Simulation summary

formula, symmetry, functional, remark, result
cobalt aluminum fluoride CoAlF6, R-3, DFT (PBEsol), -, "volume of the unit cell (hexagonal axes, 24 atoms) 277.2 Å³"
Mg-Rh-Zn compound MgRh3Zn2, P-3m1, DFT (PBEsol), -, unit-cell volume 81.30 Å³; number of formula units Z 1
γ-manganese(II) sulfide, P63mc, DFT (r2SCAN), -, volume of the unit cell 85.60 Å³; number of formula units Z 2
Ba2Y2O5, C2/m, BEEF-vdW, -, unit-cell volume 321.9 Å³; number of formula units Z 2; volume per atom 17.88 Å³
cobalt hafnium tungsten oxide Co2HfWO8, Amm2, DFT (PBE), not the ground state, unit-cell volume (Z = 2) 335.8 Å³
double perovskite tricalcium tungstate, -, DFT (r2SCAN), -, unit-cell volume 256.8 Å³; number of formula units Z 2; volume per atom 12.84 Å³
cubic SrZrO3, Pm-3m, SevenNet-l3i5 (machine-learned potential), -, volume of the conventional unit cell 73.95 Å³; number of formula units Z 1; volume per atom 14.79 Å³
In-Sn compound InSn2, Pnnm, DFT (r2SCAN), doubtful: it relaxed to a cell whose proportions differ from the given one's by over 8%, volume of the unit cell 183.8 Å³; number of formula units Z 2